Simulation summary

| crystal | space group | system | method | Seebeck coefficient α for a doping density of 1e+18/cm³ at 300 K [uV/K] | Seebeck coefficient α for a doping density of 1e+19/cm³ at 300 K [uV/K] | Seebeck coefficient α for a doping density of 1e+20/cm³ at 300 K [uV/K] |
|---|---|---|---|---|---|---|
| Ag2ZnSiS4 | Pmn21 | electrons | r²SCAN + SOC | -307 | -131 | -35 |